Calculated properties

compound & space group & system & theory & remark & εs & measured \\
\hline
BiInTe3 & R3m & - & r²SCAN+rVV10 & - & 57.4 & - \\
LiICl2 & R-3m & - & r²SCAN+D4 & - & 13.2 & - \\
MgZnSe2 & P3m1 & - & PBEsol & - & 8.8 & - \\
ZrNBr & R-3m & - & r²SCAN+rVV10 & - & 11.5 & - \\
Ca2AsCl & R-3m & - & PBEsol & - & 15.5 & - \\
Al4P2AsSb & Pmm2 & - & PBE & doubtful & 11.7 & - \\
K3SrB5O10 & P-1 & - & r²SCAN+rVV10 & - & 5.7 & - \\
SrCa3Zn2N4 & Amm2 & - & PBEsol & doubtful & 17.6 & - \\
zinc-blende BeS & - & -2% strain applied along the [001] axis & r2SCAN & - & 7.0 & - \\
Ca2AsBr & R-3m & - & PBEsol & - & 13.7 & - \\
Li2MoO4 & Pmn21 & - & r²SCAN+rVV10 & - & 5.1 & Li2MoO4 (rhombohedral R-3): static permittivity = 5.61 (ceramic, microwave frequency, cold sintered, 95.7% dense) \\
KTl(CN)4 & I41/a & - & r2SCAN & - & 6.9 & - \\
NaGeP & R3m & - & r²SCAN+rVV10 & - & 12.0 & - \\
CsTl(NO3)2 & R3m & - & r2SCAN & - & 7.9 & - \\
SrBe2As2 & P-3m1 & - & r²SCAN+rVV10 & - & 14.5 & - \\
In2O3 & C2/c & - & PBEsol & doubtful & 7.8 & - \\
rock-salt CaS & Fm-3m & -0.75% biaxial strain in the (001) plane & PBE & - & 12.0 & unstrained CaS (Fm-3m): static permittivity = 9.3 \\
In4SeS3 & Pm & - & PBEsol & - & 19.9 & - \\
CIPS (CuInP2S6) & Cc & - & r²SCAN+rVV10 & - & 9.8 & - \\
LaBN2 & R-3m & - & r2SCAN & - & 14.6 & - \\
Ruddlesden–Popper Sr3Ti2O7 & - & - & r2SCAN & - & 132.8 & static permittivity = 58 (ceramic, microwave frequency) \\
ZnSiO3 & Ibam & - & PBEsol & - & 5.6 & - \\
KNa2(IO3)3 & P3c1 & - & r2SCAN & - & 7.2 & - \\
CaCd2P2 & P-3m1 & -1.6% uniaxial strain along [11-20] & PBEsol & doubtful & 21.7 & - \\
KSb3O5 & P21/c & - & r2SCAN & - & 11.7 & - \\
RaSrMg2S4 & Cm & - & r²SCAN+rVV10 & - & 11.5 & - \\
NaAlSe2 & I4/mcm & - & r²SCAN+rVV10 & - & 11.6 & - \\
InBN2 & R3m & - & PBE & doubtful & 76.1 & - \\
SnP2Se6 & Fdd2 & - & r²SCAN+rVV10 & - & 9.5 & - \\
matlockite-type BiOI & - & - & r2SCAN & - & 72.6 & - \\
RbLu2O2F3 & Cmmm & - & r2SCAN & - & 9.0 & - \\
YBi2O3Cl3 & P21/m & - & r²SCAN+D4 & - & 23.1 & - \\